Computed values

[r2SCAN meta-GGA] Sc₂Ti₂O₇ (scandium titanium oxide) (space group C2/m): unit cell volume = 287.8 Å³, number of atoms in the cell = 22
[r2SCAN meta-GGA] ordered Ba₀.₅Sr₁.₅Mg (space group P4/mmm): unit cell volume = 270.2 Å³, number of atoms in the cell = 6
[PET-MAD-S 1.6 (machine-learned potential)] ordered Al₀.₅Ga₀.₅As (space group P3m1): unit cell volume (4 atoms) = 91.57 Å³
[HSE06 hybrid DFT] Tl₂Sr₂Pb₂Mg₃Ge₄S₁₆ (space group I4̄2d): unit cell volume = 2877 Å³, number of formula units Z = 4
[PET-OMAD-S (machine-learned potential)] MgPb₂Sn₂Te₅ (magnesium lead tin telluride) (space group R3m): unit cell volume (hexagonal axes) = 928.2 Å³, number of atoms in the cell = 30, volume per atom = 30.94 Å³
[r2SCAN meta-GGA] CuIn₂ intermetallic (space group Fm3̄m): unit cell volume (Z = 4) = 249.8 Å³
[rigid-ion Morse (force field)] ScAlO₃ (scandium aluminate) (space group R3c): unit cell volume (hexagonal axes, Z = 6) = 301.2 Å³
[BEEF-vdW] Fe₂Se₃ (iron(III) selenide) (space group Cc): unit cell volume (20 atoms) = 498.2 Å³
[r2SCAN meta-GGA] Bi3ScO6 (space group Ia-3): unit cell volume = 1260 Å³, number of formula units Z = 8
[r2SCAN meta-GGA] Ag₃BeTeI₃ (space group R3m): unit cell volume (hexagonal axes) = 769.4 Å³, number of formula units Z = 3
[r2SCAN meta-GGA] MgCdGe2P4 (space group I-4): unit cell volume = 355.4 Å³, number of formula units Z = 2
[DFT (PBEsol)] WAlO₄ (tungsten aluminum oxide) (space group Cmmm): unit cell volume = 119.3 Å³, number of atoms in the cell = 12
[MACE-MPA-0 (machine-learned potential)] MgCo₄O₈ (magnesium cobalt oxide) (space group R3m): unit cell volume (hexagonal axes, 39 atoms) = 408.9 Å³
[DFT-LDA] Sn (space group Cmmm): unit cell volume (2 atoms) = 53.95 Å³
[r2SCAN meta-GGA] Ti6Sn2N (space group P-3m1): unit cell volume (9 atoms) = 145.0 Å³
[PBE+U] Mn₂Zn₂Ta₂O₉ (manganese zinc tantalum oxide) (space group P3̄c1): unit cell volume (Z = 2) = 354.9 Å³
[rigid-ion Morse (force field)] Sr₂TiSnO₆ (strontium titanium tin oxide) (space group I4/m) (remark: doubtful): unit cell volume (Z = 2) = 254.7 Å³
[MACE-MPA-0 (machine-learned potential)] Ta₂W₃C₂N₃ (space group P3m1): unit cell volume = 105.0 Å³, number of formula units Z = 1
[CHGNet 0.3.0+D3(BJ) (machine-learned potential)] ordered Sn₀.₁₂₅Si₀.₈₇₅C (space group Cm): unit cell volume (32 atoms) = 347.2 Å³
[PET-OMAD-S (machine-learned potential)] SbAlP₂ (space group R3m): unit cell volume (hexagonal axes, Z = 3) = 302.9 Å³
[r2SCAN meta-GGA] silver orthoborate-II: unit cell volume (hexagonal axes, 42 atoms) = 611.5 Å³
[r2SCAN meta-GGA] Mn₈GeSbTe₄ (space group Cmmm): unit cell volume (Z = 2) = 727.4 Å³
[PET-OMat-S (machine-learned potential)] FeCuTi4Si4 (space group Cm): unit cell volume (20 atoms) = 284.5 Å³, volume per atom = 14.23 Å³
[DFT (PBEsol)] CuAu₂AsS₄ (space group I4̄2m): unit cell volume = 325.2 Å³, number of formula units Z = 2